First-principles data

Q: What does RPBE give for α-InCuSe2?
A: The cell volume V (16 atoms) is 439.4 Å³ and the volume per atom is 27.46 Å³.